Calculated properties

With GGA-PBE, we obtain for rutile TiO2 in P42/mnm a volume of the unit cell (6 atoms) of 63.98 Å³. With r2SCAN+SOC, we obtain for CuTi<sub>2</sub>B<sub>2</sub> in Cmmm, no. 65 a volume of the unit cell (Z = 2) of 107.6 Å³. Calculations on Ti<sub>2</sub>WHfO<sub>8</sub> in P-4m2, no. 115 with GGA-PBE yield a volume of the unit cell of 151.3 Å³ and a number of atoms in the cell of 12. With optPBE-vdW, we obtain for PtO<sub>2</sub> in R-3m, no. 166 a volume of the unit cell (hexagonal axes, Z = 3) of 114.0 Å³ and a volume per atom of 12.66 Å³. With DFT-LDA, we obtain for TaMo7 in C2/m a volume of the unit cell of 243.8 Å³ and a number of atoms in the cell of 16. Calculations on NiWO4 in P2/c with MACE-MPA-0 (machine-learned potential) (remark: not the ground state) yield a volume of the unit cell (Z = 2) of 135.4 Å³ and a volume per atom of 11.29 Å³. Calculations on Sn<sub>6</sub>Si<sub>3</sub>C in R3m, no. 160 with GFN1-xTB (tight binding) yield a volume of the unit cell (hexagonal axes) of 763.5 Å³ and a number of formula units Z of 3. With r2SCAN+rVV10, we obtain for IrSr<sub>2</sub>O<sub>5</sub> in Pna2<sub>1</sub>, no. 33 a volume of the unit cell (Z = 8) of 857.6 Å³ and a volume per atom of 13.40 Å³. Calculations on BiCs<sub>3</sub> in Fm-3m, no. 225 with PET-OMat-S (machine-learned potential) yield a volume of the unit cell of 864.6 Å³ and a number of atoms in the cell of 16. Calculations on AgNaF<sub>2</sub> in P2<sub>1</sub>/m, no. 11 with CHGNet 0.3.0 (machine-learned potential) yield a volume of the unit cell (8 atoms) of 114.8 Å³. Calculations on Bi<sub>2</sub>CdYBaLi<sub>5</sub>Sb<sub>2</sub> in P3m1, no. 156 with r2SCANh yield a volume of the unit cell of 301.2 Å³ and a number of atoms in the cell of 12. Calculations on ZnPt<sub>2</sub>TiLa in I-4m2, no. 119 with r²SCAN yield a volume of the unit cell of 198.3 Å³ and a number of atoms in the cell of 10. Calculations on MgCd2O3 in P3m1 with MACE-MPA-0 (machine-learned potential) yield a volume of the unit cell (12 atoms) of 184.7 Å³. Calculations on NbSiC<sub>2</sub> in R3m, no. 160 with PET-OMAD-S (machine-learned potential) yield a volume of the unit cell (hexagonal axes) of 146.2 Å³ and a number of formula units Z of 3. Calculations on FeMn<sub>2</sub>AsO<sub>8</sub> in Cmmm, no. 65 with r2SCAN+U yield a volume of the unit cell of 228.0 Å³ and a number of formula units Z of 2. Calculations on Ni<sub>4</sub>Co<sub>2</sub>Fe in R3m, no. 160 with r²SCAN yield a volume of the unit cell (hexagonal axes, 21 atoms) of 225.5 Å³ and a volume per atom of 10.74 Å³. With SevenNet-l3i5 (machine-learned potential), we obtain for Ga<sub>2</sub>Al<sub>3</sub>N<sub>4</sub>As in R3m, no. 160 (remark: doubtful: it relaxed to a cell whose proportions differ from the given one's by over 8%) a volume of the unit cell (hexagonal axes, Z = 3) of 374.9 Å³. Calculations on RuPdBe2 in Pmma with GGA-PBEsol yield a volume of the unit cell of 85.68 Å³ and a number of atoms in the cell of 8. With MACE-MPA-0 (machine-learned potential), we obtain for Sn<sub>8</sub>AuSb in C222, no. 21 a volume of the unit cell of 557.2 Å³, a number of atoms in the cell of 20 and a volume per atom of 27.86 Å³. With r2SCAN+rVV10, we obtain for CuH<sub>2</sub>F<sub>4</sub> in P2<sub>1</sub>/c, no. 14 a volume of the unit cell (Z = 2) of 130.9 Å³. With HISS+SOC, we obtain for BiGa<sub>2</sub>SbO<sub>8</sub> in Immm, no. 71 a volume of the unit cell (24 atoms) of 261.8 Å³. With r2SCAN+rVV10, we obtain for Sn<sub>3</sub>Ca<sub>2</sub>Si<sub>3</sub>O<sub>11</sub> in P-6, no. 174 a volume of the unit cell (Z = 3) of 838.5 Å³. Calculations on 2H-SnS<sub>2</sub> in P-3m1, no. 164 with r2SCAN+rVV10 yield a volume of the unit cell (3 atoms) of 69.21 Å³. With PET-MAD-S 1.6 (machine-learned potential), we obtain for TaGe in Cmmm, no. 65 a volume of the unit cell of 76.34 Å³, a number of atoms in the cell of 4 and a volume per atom of 19.09 Å³. With r²SCAN, we obtain for AuPdTa in Pnma, no. 62 a volume of the unit cell (12 atoms) of 195.0 Å³. With r²SCAN, we obtain for Al<sub>7</sub>ZnBa<sub>2</sub> in P-4m2, no. 115 a volume of the unit cell (10 atoms) of 233.5 Å³ and a volume per atom of 23.35 Å³. Calculations on ZnHfSc<sub>2</sub>N in P4/mmm, no. 123 with r²SCAN yield a volume of the unit cell (5 atoms) of 83.36 Å³ and a volume per atom of 16.67 Å³. Calculations on Pb<sub>3</sub>Gd<sub>5</sub> in P6<sub>3</sub>/mcm, no. 193 with r²SCAN yield a volume of the unit cell (Z = 2) of 489.0 Å³. Calculations on ReW<sub>3</sub> in Pm-3n, no. 223 with GGA-PBEsol yield a volume of the unit cell of 124.8 Å³, a number of formula units Z of 2 and a volume per atom of 15.60 Å³. With HSE, we obtain for MgCaRb<sub>2</sub>Sb<sub>2</sub> in P-4m2, no. 115 a volume of the unit cell (Z = 1) of 225.3 Å³. Calculations on Zn<sub>2</sub>Cd<sub>5</sub>Hg<sub>2</sub>Te<sub>3</sub>Se<sub>6</sub> in I-4m2, no. 119 with r2SCAN+rVV10 yield a volume of the unit cell of 1041 Å³, a number of atoms in the cell of 36 and a volume per atom of 28.91 Å³. Calculations on Zn<sub>3</sub>Gd in Pnma, no. 62 with r²SCAN yield a volume of the unit cell of 293.3 Å³, a number of atoms in the cell of 16 and a volume per atom of 18.33 Å³.